Q: What does PBEsol+DMFT give for TiAl3-type Pd3In (I4/mmm, tetragonal) (+3.6% [100]/[001] shear strain)?
A: The electronic heat capacity coefficient γ is 2.904 mJ/(mol K²).

Q: What does PBEsol+DMFT give for RuRh2 (Immm)?
A: The electronic heat capacity coefficient γ is 7.770 mJ/(mol K²).